With r²SCAN+rVV10, we obtain for CsRb2SrCl5 [Immm] an energy above hull of 58 meV/atom, a cohesive energy of 3.68 eV/atom and a density of 2.85 g/cm³.
With r2SCAN meta-GGA, we obtain for CuAlTeSe [I212121] an energy above hull of 26 meV/atom, a cohesive energy of 3.63 eV/atom, a density of 5.05 g/cm³ and a formation energy with spin-orbit coupling of -0.556 eV/atom.
Calculations on tetragonal CsKYb2Bi2 [P4mm] with r²SCAN+rVV10 yield an energy above hull of 13 meV/atom, a cohesive energy of 2.68 eV/atom, a density of 6.22 g/cm³ and a formation energy with spin-orbit coupling of -0.767 eV/atom.
With r2SCAN meta-GGA, we obtain for monoclinic Sr8Cr3N8 [C2/m] an energy above hull of 58 meV/atom, a cohesive energy of 4.23 eV/atom and a density of 4.39 g/cm³.
With r²SCAN+rVV10, we obtain for orthorhombic Rb4OBrCl [Cmcm] an energy above hull of 35 meV/atom, a cohesive energy of 2.96 eV/atom and a density of 3.27 g/cm³.
Calculations on rhombohedral RbNa2Cu3P2 [R-3m] with r2SCAN meta-GGA yield an energy above hull of 0.0 meV/atom, a cohesive energy of 3.09 eV/atom and a density of 3.93 g/cm³.
Calculations on monoclinic CuZnAs2O7 [P21/c] with r2SCAN meta-GGA yield an energy above hull of 14 meV/atom, a cohesive energy of 4.11 eV/atom and a density of 4.89 g/cm³.
With r²SCAN+rVV10, we obtain for rhombohedral Cs6SnCl8 [R-3] an energy above hull of 39 meV/atom, a cohesive energy of 3.34 eV/atom, a density of 3.54 g/cm³ and a formation energy with spin-orbit coupling of -2.094 eV/atom.
Calculations on triclinic La4Zr3O12 [P-1] with r2SCAN meta-GGA yield an energy above hull of 41 meV/atom, a cohesive energy of 7.26 eV/atom and a density of 5.96 g/cm³.
With r²SCAN+U, we obtain for pyrochlore Lu2Mn2O7 an energy above hull of 0.0 meV/atom and a density of 8.04 g/cm³.
With r2SCAN meta-GGA, we obtain for orthorhombic RbSr2OsO5 [Immm] an energy above hull of 0.0 meV/atom, a cohesive energy of 5.17 eV/atom, a density of 6.34 g/cm³ and a formation energy with spin-orbit coupling of -2.208 eV/atom.
Calculations on monoclinic BaV2O4(SeO3)2·H2O [P21/c] with r2SCAN meta-GGA yield an energy above hull of 0.0 meV/atom, a cohesive energy of 4.76 eV/atom and a density of 3.82 g/cm³.